DFT results

| Formula | Space group | Method | ρ_calc [g/cm³] | Decomposition energy (negative if stable) [meV/atom] |
|---|---|---|---|---|
| Mn2VOF5 | Pmn21 | r2SCAN+U | 4.02 | 52 |